First-principles data

| formula | symmetry | case | theory | remark | result |
|---|---|---|---|---|---|
| Hf5Si3 | P63/mcm | at 600 K | r2SCAN | metallic, and in good metals electrons carry most of the heat; by r2SCAN, their part is 20 W/(m K) at 300 K; the lattice part leaves out scattering by electrons, so may be too high | phononic part of the thermal conductivity 8.5 W/m-K; lattice contribution to thermal conductivity in the isotopically pure limit 8.6 W/m-K; phonon thermal conductivity κph in grains of size 100 nm 5.2 W/m-K; phonon thermal diffusivity Dph 3.8 mm²/s; heat capacity at constant volume (Cv) 2.21 MJ/(m³ K); heat-capacity-weighted anharmonic phonon linewidth as a percentage of frequency 1.7 |
| Ca3O4Zn | Pmn21, orthorhombic | - | r2SCAN shifted to the HSE06 gap | - | photon energy at which the direct absorption coefficient reaches 1 μm⁻¹ 4.25 eV; calculated absorption onset relative to the band gap 0.28 eV; photon energy at which the direct absorption coefficient reaches 10 μm⁻¹ 5.25 eV; α at 589 nm (direct transitions only) 0.00 per μm; theoretical maximum power conversion efficiency of a 0.5 μm thick solar cell from direct absorption 0.0 % |
| As4MnRh3Sr2 | P-4m2, tetragonal | - | r2SCAN | - | average Bader charge of Sr 1.40 e; average Bader charge of Mn 0.77 e; average Bader charge of Rh -0.50 e; average Bader charge of As -0.51 e |
| MnO6P2 | C2/c, monoclinic | absolute temperature 300 K | r2SCAN+U | - | 3rd-order/2nd-order force ratio in percent for thermal displacements with classical statistics 13; percent 4-phonon contribution to τ⁻¹ of heat-carrying phonons 18; percentage of lattice thermal conductivity from wave-like tunnelling 10 |
| Ta0.7Ti0.3O2.35 deposited on GaN | - | - | r2SCAN with hybrid band edges | a learned potential made the glass; this method failed a lab check: barrier for electrons | conduction band discontinuity (barrier for electrons) 0.98 eV |
| CaMgY | I4mm, tetragonal | - | r2SCAN | - | closest Y–Mg contact distance 3.28 Å; closest Ca–Mg contact distance 3.42 Å |
| Ba2O8Si3 | P21, monoclinic | Cl atom occupying an O lattice site, Wyckoff site 2a, x = 0.5, y = 0.36, z = 0.71 | HSE06 | - | E(+/-) - E_VBM 3.59 eV; E_CBM - E(+/-) 2.69 eV |
| AlCsH2(100) surface | Cmcm, orthorhombic | t_film = 11.9 Å | r2SCAN+SOC | - | calculated smallest valence-to-conduction band gap at the same k-point 0.683 eV |
| CuHfSeTe2Tl | Cmcm, orthorhombic | - | r2SCAN+rVV10 | - | EFG tensor eigenvalue Vzz for Hf -7.74 ×10²¹ V/m²; asymmetry parameter of the electric field gradient at Hf 0.12; magnitude of e²qQ/h at the Hf site 630 MHz; Hf NQR frequency ν_NQR (highest line) 135 MHz; EFG tensor eigenvalue Vzz for Te 7.46 ×10²¹ V/m²; asymmetry parameter of the electric field gradient at Te 0.02 |
| ordered BeSi0.5Ge0.5P1.5Sb0.5 | P1, triclinic | - | MACE-MPA-0 (machine-learned potential) | - | Hill shear modulus 42.48 GPa; Young's modulus E in the Hill approximation 107.4 GPa; maximum phonon frequency at Γ (simulation cell) 525.1 cm-1; enthalpy of mixing ΔH_mix from the C2 end members Be2Ge2P3Sb and Be2Si2P3Sb -4.564 meV/atom; ν (Hill average) 0.265; polycrystalline P-wave velocity 6.034 km/s |
| C13H6F5NO2 | P-1, triclinic | - | r2SCAN+rVV10 shifted to the HSE06 gap | - | index of refraction at 589 nm for light polarized 49° from the c-axis 1.46; n(589 nm) at 33° from the a axis 1.98; refractive index at 589 nm in a direction 41° from the b axis 2.19 |
| Y3Ir2Sn4 | C2/m | - | r2SCAN | - | mean imaginary dielectric constant ε₂ due to interband transitions at wavelengths of 800 to 2500 nm 27 |